Computed values

Formula & Space group & Theory & Spin magnetisation [T] \\
\hline
FeNi6Cu & P-6m2 & r2SCAN+SOC & 0.96 \\